DFT-LDA gives orthorhombic lithium metagermanate (Cmc2_1) a density of 3.69 g/cm³. When it is measured, the density is 3.5 g/cm³ (single crystal, 293 K, ultrasonic velocity).
r2SCAN+rVV10 predicts that tetragonal K2MgSnSe4 (potassium magnesium tin selenide) (I-42m) has a density of 4.05 g/cm³, an energy above competing phases of -28 meV/atom and a cohesive energy of 3.41 eV/atom.
r2SCAN+U gives orthorhombic Sc2CrO5 (scandium chromium oxide) (Imm2) a density of 3.74 g/cm³ and an energy above competing phases of 103 meV/atom.
r²SCAN gives tetragonal Ta4Re2AlGe (tantalum rhenium aluminum germanide) (P4/mmm) (non-spin-polarized) a density of 15.25 g/cm³, a cohesive energy of 6.84 eV/atom and a states at Fermi level of 0.80 per eV per atom.
r²SCAN gives Tl2Mn(SeO3)2 (R-3m) a density of 6.63 g/cm³ and a cohesive energy of 3.80 eV/atom.
r2SCAN+rVV10 gives orthorhombic K3Be2F7 (potassium beryllium fluoride) (C222_1) a density of 2.51 g/cm³, an energy above competing phases of 44 meV/atom and a cohesive energy of 4.73 eV/atom.
r2SCAN+D4 predicts that triclinic Si3H8O(OH)2 (P1) has a density of 1.25 g/cm³ and an energy above competing phases of 152 meV/atom.
r2SCAN+rVV10 predicts that monoclinic ordered K0.5Na0.5N3 (C2/m) has a density of 1.91 g/cm³, an energy above competing phases of 35 meV/atom and a cohesive energy of 4.03 eV/atom.
r2SCAN+rVV10 predicts that hexagonal PrRh3B2 (praseodymium rhodium boride) (P6/mmm) has a density of 9.71 g/cm³, an energy above competing phases of 8 meV/atom and a states at Fermi level of 0.51 per eV per atom.
r²SCAN gives cubic intermetallic FeBe5 (F-43m) a density of 3.33 g/cm³ and a states at Fermi level of 0.555 per eV per atom. In experiments on FeBe5 (phase not stated), the density is 3.289 g/cm³ (X-ray density).
r2SCAN+rVV10 gives tetragonal Y2PdTe2 (yttrium palladium telluride) (P-4m2) a density of 6.97 g/cm³, a cohesive energy of 4.88 eV/atom and a states at Fermi level of 0.513 per eV per atom.
GGA-PBE gives rhombohedral intermetallic Lu2NiOs3 (R-3m) a density of 16.01 g/cm³, a cohesive energy of 6.77 eV/atom and a states at Fermi level of 0.58 per eV per atom.
r2SCAN+rVV10 predicts that hexagonal GeNb3S6 (P6_3/mcm) has a density of 4.63 g/cm³, an energy above competing phases of -12 meV/atom, a cohesive energy of 5.42 eV/atom and a states at Fermi level of 0.29 per eV per atom. Measurements on GeNb3S6 (2H-NbS2 superstructure, hexagonal) find a density of 4.64 g/cm³ (calculated from lattice parameters, X-ray).
r²SCAN predicts that hexagonal intermetallic Th4Pa3Ru3 (P6_3mc) has a density of 12.60 g/cm³, an energy above competing phases of 37 meV/atom, a cohesive energy of 6.54 eV/atom and a states at Fermi level of 1.32 per eV per atom.
GGA-PBEsol gives rhombohedral copper aluminum ditelluride (R-3m) a density of 5.118 g/cm³, a mean distance to the nearest neighbour of 2.507 Å, a lattice constant a of 4.076 Å, a lattice constant c of 23.39 Å and a mean distance from the Te site to its 4 nearest neighbours of 2.690 Å. When CuAlTe2 (chalcopyrite, I-42d) is measured, the density is 5.5 g/cm³.
r²SCAN predicts that tetragonal intermetallic Os2PtBe (P4mm) has a density of 19.05 g/cm³, an energy above competing phases of 140 meV/atom, a cohesive energy of 6.67 eV/atom and a states at Fermi level of 0.47 per eV per atom.
r²SCAN gives trigonal SmThN2Br (P3m1) a density of 7.73 g/cm³ and an energy above competing phases of 9 meV/atom.
r²SCAN gives triclinic PbCuF6 (lead copper fluoride) (P-1) a density of 5.80 g/cm³, an energy above competing phases of -17 meV/atom and a cohesive energy of 3.49 eV/atom.
r²SCAN predicts that orthorhombic Na2BiF5 (sodium bismuth fluoride) (Amm2) has a density of 5.17 g/cm³.
r²SCAN gives tetragonal Pd5AlP (palladium aluminum phosphide) (P4/mmm) a density of 9.55 g/cm³, an energy above competing phases of -31 meV/atom, a cohesive energy of 4.60 eV/atom and a states at Fermi level of 0.13 per eV per atom.
r²SCAN gives Ba2GdWO6 (Fm-3m) a density of 7.79 g/cm³ and a cohesive energy of 6.39 eV/atom.
GGA-PBE predicts that PrOs4B4 (P42/nmc) has a density of 14.15 g/cm³, an energy above competing phases of 145 meV/atom and a states at Fermi level of 0.53 per eV per atom.
r²SCAN gives orthorhombic Na3TiF8 (sodium titanium fluoride) (Cmcm) a density of 2.80 g/cm³, an energy above competing phases of 25 meV/atom and a cohesive energy of 4.32 eV/atom.
GGA-PBEsol predicts that monoclinic Zr2TiS4 (zirconium titanium sulfide) (C2/m) has a density of 4.66 g/cm³ and a states at Fermi level of 0.64 per eV per atom.
r2SCAN+rVV10 gives FeOCl-type titanium nitride bromide a density of 4.31 g/cm³ and a cohesive energy of 5.37 eV/atom.
r²SCAN gives rhombohedral barium disilicide (R3m) a density of 4.08 g/cm³, a cohesive energy of 4.16 eV/atom and a states at Fermi level of 0.169 per eV per atom. In experiments on BaSi2 (orthorhombic BaSi2 type, Pnma), the density is 3.54 g/cm³.
r²SCAN predicts that tetragonal intermetallic Li2MgZn2 (P4_12_12) has a density of 3.59 g/cm³, an energy above competing phases of 70 meV/atom, a cohesive energy of 1.67 eV/atom and a states at Fermi level of 0.20 per eV per atom.
GGA-PBE gives cubic Ni2Se (nickel selenide) (Fm-3m) a density of 7.68 g/cm³, an energy above competing phases of 215 meV/atom, a cohesive energy of 4.05 eV/atom and a states at Fermi level of 1.16 per eV per atom.
r2SCAN+rVV10 gives triclinic FeTeCl7 (P1) a density of 2.84 g/cm³, an energy above competing phases of 2 meV/atom and a cohesive energy of 2.80 eV/atom.
r2SCAN+rVV10 gives monoclinic Cs4Zr3Se14 (cesium zirconium selenide) (C2/c) a density of 4.73 g/cm³, an energy above competing phases of -41 meV/atom and a cohesive energy of 4.04 eV/atom.
GGA-PBE gives LaOsP (P213) a density of 9.43 g/cm³, an energy above competing phases of 234 meV/atom, a cohesive energy of 6.20 eV/atom and a states at Fermi level of 0.42 per eV per atom.
GGA-PBEsol predicts that fluorite-type AuGa2 (uniaxial strain ε = +2.4% along [001]) has a density of 9.903 g/cm³, a mean distance to the nearest neighbour of 2.637 Å, a shortest distance from Ga to its first shell of neighbours of 2.637 Å, a longest distance from Ga to its first shell of neighbours of 2.637 Å and a mean transverse strain of -1.123 %.